Calculated properties

Task: estimate the LDA result for orthorhombic RbNaCdTeSe (space group Ama2) (remark: doubtful: it includes the strain energy of another functional's geometry).
Answer: RbNaCdTe2–RbNaCdSe2 mixing energy (P2/m endmembers as reference) 3.840 meV/atom